Q: What does r2SCAN give for Cs2SrSn4 (C2/m)?
A: The density is 4.37 g/cm³, the energy above competing phases is 35 meV/atom and the cohesive energy is 2.78 eV/atom.

Q: What does r2SCAN give for Co$_2$Pt$_8$Ge (#123)?
A: The density is 17.44 g/cm³ and the cohesive energy is 5.50 eV/atom.

Q: What does r2SCAN+rVV10 give for Li$_6$NBr$_3$ (#225)?
A: The density is 2.77 g/cm³, the energy above competing phases is 61 meV/atom and the cohesive energy is 3.07 eV/atom.

Task: estimate the r2SCAN result for ZrRuGe (#46).
Answer: density 8.89 g/cm³, energy above competing phases -113 meV/atom, cohesive energy 6.14 eV/atom and states at Fermi level 0.34 per eV per atom